{"compound": "AgCu2F8Tl", "space_group": "I422, #97", "method": "r2SCAN+U", "convex hull distance ΔE_hull [meV atom⁻¹]": 5, "mass per unit volume [g/cc]": 6.41, "formation energy with SOC [eV/atom]": -1.801}
{"compound": "BaBi2F8", "space_group": "C2/m, #12", "method": "r²SCAN", "ion-clamped dielectric constant": 3.01, "ε_0 − ε_∞": 25.5, "refractive index n": 1.73, "optical birefringence": 0.045, "optical reflectivity at photon energies below E_g": 0.072, "electronic polarisability [Å³ per formula unit]": 16.0}
{"compound": "ErCu(TeO3)2Br", "space_group": "P21/c", "method": "r2SCAN+U", "5d orbital population per Er atom (occupied states)": 1.1, "occupied Er 5d band centre relative to the VBM [eV]": -3.75, "3d orbital population per Cu atom (occupied states)": 9.2, "occupied Cu 3d band centre relative to the VBM [eV]": -3.65, "5s orbital population per Te atom (occupied states)": 1.4, "occupied Te 5s band centre relative to the VBM [eV]": -8.58}
{"compound": "LaSb3Te6", "space_group": "P21/m", "system": "Te vacancy, site 2e at 0.13 0.25 0.48, in the growth that favours it most", "method": "r2SCAN+rVV10 with HSE06 band edges", "remark": "further charges may be stable", "defect formation energy at the valence band maximum (q = +2) [eV]": 0.76, "defect formation energy at the valence band maximum (q = +1) [eV]": 1.24, "defect formation energy at the valence band maximum (q = 0) [eV]": 1.32}
{"compound": "CuFeO5P", "space_group": "Pnma, #62", "method": "r2SCAN+U", "energy offset ΔE to the next same-spin valence band [eV]": 0.03}
{"compound": "La2GaN3", "space_group": "C2/c", "system": "(10-1) surface, ending in LaGa over LaN2, from the bulk band edges", "method": "HSE", "surface IP [eV]": 3.68}
{"compound": "InCrMo2O6", "space_group": "R3", "method": "r2SCAN+U", "mass per unit volume [g/cc]": 6.49, "formation energy ΔE_cp relative to the most competing phases [meV atom⁻¹]": 35}
{"compound": "O7V3", "space_group": "Pmmn, #59", "method": "r2SCAN+U+rVV10", "bulk/shear modulus ratio": 1.63, "longitudinal wave speed c_L [km s⁻¹]": 6.06, "S-wave velocity V_S [km s⁻¹]": 3.52, "average sound speed v_avg [km s⁻¹]": 3.90, "Debye temperature T_D [K]": 507, "glass limit of κ_lat [W m-1 K-1]": 1.4}